Task: estimate the PET-OMat-S (machine-learned potential) result for hexagonal magnesium diboride.
Answer: cell volume V (Z = 1) 28.85 Å³

Task: estimate the r2SCAN result for cubic Al4PtCo3 (#229).
Answer: cell volume V 196.4 Å³ and number of formula units Z 2

Task: estimate the rVV10 result for monoclinic SnSeTe (#11).
Answer: cell volume V (Z = 2) 190.4 Å³ and volume per atom 31.73 Å³

Task: estimate the PET-MAD-S 1.6 (machine-learned potential) result for orthorhombic WTaN2 (#36).
Answer: cell volume V (Z = 4) 167.0 Å³

Task: estimate the N12 result for GaAl2AsSb2 (Cm).
Answer: cell volume V (Z = 2) 316.4 Å³ and volume per atom 26.37 Å³

Q: What does r2SCAN give for monoclinic MoB2O6 (#13)?
A: The cell volume V (18 atoms) is 209.3 Å³ and the volume per atom is 11.63 Å³.

Task: estimate the r2SCAN+rVV10 result for tetragonal In2Sr4N (#141).
Answer: cell volume V 828.5 Å³ and number of formula units Z 4

Q: What does r2SCAN+D3(BJ) give for monoclinic Hf5Al15La3O37 (#9) (remark: doubtful: the cell isn't fully relaxed)?
A: The cell volume V (240 atoms) is 2617 Å³.

Task: estimate the PET-OMat-S (machine-learned potential) result for orthorhombic Rb2TeS2 (#36).
Answer: cell volume V (20 atoms) 684.9 Å³

Q: What does r2SCAN+rVV10 give for rhombohedral AlCuCa2 (#160)?
A: The cell volume V (hexagonal axes) is 343.3 Å³, the number of atoms in the cell is 12 and the volume per atom is 28.61 Å³.

Task: estimate the r2SCAN result for monoclinic SrLaO4 (#8).
Answer: cell volume V (Z = 2) 199.0 Å³ and volume per atom 16.58 Å³

Q: What does r2SCAN give for tetragonal Zn4Pt6MoNb (#139)?
A: The cell volume V is 352.1 Å³, the number of formula units Z is 2 and the volume per atom is 14.67 Å³.

Q: What does r2SCAN+D3(BJ) give for rhombohedral Ag5H4F (#166)?
A: The cell volume V (hexagonal axes, 30 atoms) is 327.5 Å³.

Task: estimate the PBEsol result for ScWN3 (P21/m).
Answer: cell volume V (Z = 2) 136.6 Å³ and volume per atom 13.66 Å³

Task: estimate the r2SCAN+rVV10 result for orthorhombic V2CdO5 (#59).
Answer: cell volume V (Z = 2) 194.1 Å³ and volume per atom 12.13 Å³

Q: What does LDA give for tetragonal SnNiPd (#129)?
A: The cell volume V (Z = 2) is 91.35 Å³.

Q: What does EAM (force field) give for tetragonal TaCo2Ti (#123)?
A: The cell volume V (4 atoms) is 56.53 Å³ and the volume per atom is 14.13 Å³.

Q: What does r2SCAN give for rhombohedral AuPt8Sr3 (#160)?
A: The cell volume V (hexagonal axes) is 689.8 Å³ and the number of formula units Z is 3.

Q: What does r2SCAN give for trigonal Al2Co2Na2O7 (#162)?
A: The cell volume V is 132.2 Å³, the number of atoms in the cell is 13 and the volume per atom is 10.17 Å³.

Q: What does PET-OMat-S (machine-learned potential) give for rhombohedral PbZnAg4Li2 (#166)?
A: The cell volume V (hexagonal axes) is 432.6 Å³, the number of formula units Z is 3 and the volume per atom is 18.02 Å³.

Q: What does PBEsol give for LaCuO3 (Pm-3m)?
A: The cell volume V (5 atoms) is 55.77 Å³.

Q: What does HSE12s give for orthorhombic SnAu4Ag4 (#44)?
A: The cell volume V (18 atoms) is 328.5 Å³ and the volume per atom is 18.25 Å³.

Task: estimate the LDA+U result for tetragonal TiZrBa2O6 (#123).
Answer: cell volume V 134.2 Å³ and number of atoms in the cell 10

Task: estimate the r2SCAN result for orthorhombic AgSm3N (#74).
Answer: cell volume V (Z = 4) 464.6 Å³

Q: What does MACE-MPA-0 (machine-learned potential) give for hexagonal Sc4ZnC2Bi (#187)?
A: The cell volume V (8 atoms) is 145.9 Å³.

Q: What does SevenNet-0+D3(BJ) (machine-learned potential) give for monoclinic C2H9N4O4P (#9)?
A: The cell volume V (Z = 4) is 712.5 Å³.

Q: What does AM05 give for Zr2CuP (Amm2)?
A: The cell volume V is 132.9 Å³ and the number of atoms in the cell is 8.

Task: estimate the r2SCAN+rVV10 result for triclinic Tl2Au2I3Br5 (#1).
Answer: cell volume V 416.1 Å³ and number of formula units Z 1

Q: What does r2SCAN give for Cs2PdS2 (Cmc21)?
A: The cell volume V is 607.1 Å³ and the number of formula units Z is 4.

Q: What does PBEsol give for tetragonal Zn3Au2Ni (#123)?
A: The cell volume V is 84.20 Å³ and the number of formula units Z is 1.

Task: estimate the r2SCAN+U result for AgNiFeSnO5 (Pca21).
Answer: cell volume V 438.8 Å³ and number of formula units Z 4

Q: What does r2SCAN+U give for Mn3Cr3O8 (C2/m)?
A: The cell volume V (Z = 2) is 304.1 Å³.